Calculated properties

At the DFT (r2SCAN) level, ThMgAsN (space group #166) shows a K_0 of 93 GPa.